{"compound": "Cu(111) on PbWO4(101) (scheelite structure)", "method": "r2SCAN+rVV10", "interface spacing [Å]": 2.21}
{"compound": "Zr2NbRu3", "space_group": "Cmmm, No. 65", "method": "r2SCAN", "L* value": 78, "a* value": 1, "CIE 1976 b* coordinate": -1, "C* (CIELAB color)": 1}
{"compound": "UIr2Zn20", "space_group": "Fd-3m", "method": "r2SCAN", "n(Zn 3d) per atom summed over filled states": 10, "Zn 3d-band center vs. E_F (occupied states) [eV]": -7.59}
{"compound": "RaCrF6", "space_group": "C2/m, No. 12", "method": "r2SCAN+U", "ΔE_hull [meV per atom]": 0.0, "crystal density [g/cm^3]": 5.53, "formation enthalpy with spin-orbit coupling [eV per atom]": -3.324}
{"compound": "BaRh6SiSb3", "space_group": "P-6m2", "system": "121Sb Mössbauer spectrum", "method": "r2SCAN", "isomer shift (IS) at the Sb site relative to InSb [mm/s]": 1.25, "nuclear quadrupole coupling constant of antimony [mm/s]": -5.21, "Sb-site V_zz [×10²¹ V/m²]": 11.9, "asymmetry parameter of the electric field gradient at Sb": 0.47}
{"compound": "a-BCN (atomic ratio B:C:N = 62:9:29, mass density 3.236 g cm⁻³)", "method": "r2SCAN+rVV10", "remark": "a learned potential made the glass; the glass is under strong stress; this method failed its lab check; its conductivities tend to be low", "Allen–Feldman κ at 600 K [W m⁻¹ K⁻¹]": 3.50}
{"compound": "UHSeI", "space_group": "R3m, No. 160", "method": "r2SCAN+rVV10", "magnitude of m_s(U) with SOC [μB]": 1.58, "total spin moment (SOC included) [μB per formula unit]": 1.89}
{"compound": "(NH4)2CuCl4·2H2O", "space_group": "P4_2/mnm, No. 136", "method": "r2SCAN+rVV10", "average volume per atom [Å³/atom]": 10}
{"compound": "a-Si–Zr–P–O (23.8 at.% Si, 7.6 at.% Zr, 1.7 at.% P and 66.9 at.% O)", "method": "r2SCAN+rVV10", "remark": "a learned potential made the glass", "mean Z*_O [e]": -1.78, "mean Z*_P [e]": 3.56, "mean Z*_Si [e]": 3.37, "mean Z*_Zr [e]": 4.41}
{"compound": "VCo5", "space_group": "Cmmm, No. 65", "method": "r2SCAN", "bulk resistivity times mean free path along the axis where the product is largest [×10⁻¹⁶ Ω m²]": 10.3, "transport spin polarization [%]": -25}
{"compound": "AlGePo", "space_group": "R-3m, No. 166", "method": "r2SCAN", "minimum site-exchange energy of two unlike atoms [eV]": 0.76}
{"compound": "CaNb2F11", "space_group": "Ibam, No. 72", "method": "r2SCAN", "Bader partial charge averaged over Ca sites [e]": 1.74, "Bader partial charge averaged over Nb sites [e]": 2.99, "Bader partial charge averaged over F sites [e]": -0.70}